{"formula": "MgBa2AsP", "sg": "Cmc2_1, no. 36", "xc": "r2SCAN+rVV10", "unit cell volume [Å³]": 623.2, "number of formula units Z": 4, "volume per atom [Å³]": 31.16}